Simulation summary

Within r²SCAN, CeScSi3 (Cmcm) is found to have a mean Ce Bader volume of 20.2 Å3, a mean Sc Bader volume of 12.2 Å3 and a mean Si Bader volume of 21.4 Å3. Within r²SCAN, Mg3IrPd2 (Cmmm) is found to have a mean Mg Bader volume of 5.2 Å3, a mean Ir Bader volume of 27.6 Å3 and a mean Pd Bader volume of 24.2 Å3. Within r²SCAN, Rb3Pm2SmO6 (C2/m) is found to have a mean Rb Bader volume of 24.1 Å3, a mean Pm Bader volume of 16.7 Å3, a mean Sm Bader volume of 16.1 Å3 and a mean O Bader volume of 16.5 Å3. HfNiPdIn (F-43m) was studied in r²SCAN, where its mean Hf Bader volume equals 13.6 Å3, its mean Ni Bader volume equals 15.6 Å3, its mean Pd Bader volume equals 19.3 Å3 and its mean In Bader volume equals 17.2 Å3. Within r2SCAN+rVV10, K2SrMgBr6 (P2_1/c) is found to have a mean K Bader volume of 21.9 Å3, a mean Sr Bader volume of 19.1 Å3, a mean Mg Bader volume of 6.0 Å3 and a mean Br Bader volume of 41.5 Å3. C10H20N4O6 (P2_1/c) was studied in r2SCAN+rVV10, where its mean C Bader volume equals 7.5 Å3, its mean H Bader volume equals 4.9 Å3, its mean O Bader volume equals 16.5 Å3 and its mean N Bader volume equals 13.2 Å3. Within r2SCAN+rVV10, Rb4EuBr6 (R-3c) is found to have a mean Rb Bader volume of 29.0 Å3, a mean Eu Bader volume of 20.4 Å3 and a mean Br Bader volume of 43.5 Å3. olivine Mn2GeO4 was studied in r2SCAN+U, where its mean Mn Bader volume equals 10.4 Å3, its mean Ge Bader volume equals 8.1 Å3 and its mean O Bader volume equals 14.2 Å3.